Calculated properties

r²SCAN predicts that tetragonal BeMnS₄Zn₂ (#121) (remark: another spin order may be lower) has a total spin moment of 5.00 μB per formula unit.

r²SCAN gives cubic H₄LaPd₃ (#221) a magnetic moment of 0.00 μB/formula unit.

r2SCAN+rVV10 predicts that tetragonal CeNNaTe (#129) has a magnetic moment of 0.00 μB/formula unit.

r2SCAN+rVV10 gives Cs4Cd3Te7 (Cm) a total magnetic moment of 0.00 μB/formula unit.